* Cu₄S₃Te (space group Pmn2₁): r2SCAN+rVV10 unit cell volume 297.4 Å³, number of formula units Z 2
* Ge₃N₃Sc₄Ti₂ (space group C2/c): DFT (r2SCAN) unit cell volume (Z = 4) 692.6 Å³, volume per atom 14.43 Å³